Calculated properties

Formula; Space group; Functional; Calculated onset energy in excess of the band gap Eg [eV]; E_onset (direct absorption, α = 10/μm) [eV]; Coefficient of direct absorption for 589 nm light [per μm]; Limiting efficiency of a 0.5-micrometre-thick solar cell based on the direct absorption spectrum [%]
TcPoF₆; C2/m; r²SCAN+rVV10 shifted to the HSE06 gap; 0.13; 3.35; 3.7; 19.1
C₁₁H₈Br₂; P2₁; r²SCAN+rVV10 shifted to the HSE06 gap; 0.22; 3.26; 0.00; 2.2
Rb3Tl3GeO8; R-3m; r²SCAN shifted to the HSE06 gap; 0.80; 3.51; 0.00; 5.7
wurtzite CdO; P6₃mc; r²SCAN shifted to the HSE06 gap; 0.00; 1.67; 13; 33.1
K₃Ca₂WO₆; C2/m; r²SCAN+U shifted to the HSE06 gap; 0.18; 4.48; 0.82; 11.8
Cs₃TlSe₃; C2/m; r²SCAN+rVV10 shifted to the HSE06 gap; 0.10; 2.82; 0.00; 11.6
Ag₄CuCl₅; R3m; r²SCAN+rVV10 shifted to the HSE06 gap; 0.04; 4.35; 1.8; 23.5
Na₄BaP₂; R3̄m; r²SCAN+rVV10 shifted to the HSE06 gap; 0.05; 2.39; 5.5; 28.4